crystal; symmetry; functional; remark; energy of formation [eV per atom]
CdHg2Se3; Cmc21; GGA-PBEsol; -; -0.32
B2 Eu1 O6 Ra2; C2/m; r²SCAN; -; -2.97
Ca1 Cl1 Cs2 I3; Immm; PET-MAD-S 1.6 (machine-learned potential); -; -2.13
C1 Mo3 Re2; P4132; r²SCAN; -; 0.00
Al16 Ir7 Ti6; Fm-3m; TM; doubtful: it includes the strain energy of another functional's geometry; -0.73
Sc2Ge2Te5; P-3m1; r2SCAN+rVV10; -; -0.76
Cu3In2GaS6; C2; HSE; -; -0.67
B1 Cu1 Ga1 Na1 O4; I-4; r2SCAN+D4; -; -1.86